First-principles data

According to r2SCAN, tetragonal Ag₂BGaO₄ (space group I4̄) has an elastic constant C11 of 218 GPa, an elastic constant C12 of 126 GPa, an elastic constant C13 of 136 GPa, an elastic constant C33 of 165 GPa, an elastic constant C44 of 33.5 GPa and an elastic constant C66 of 36.0 GPa.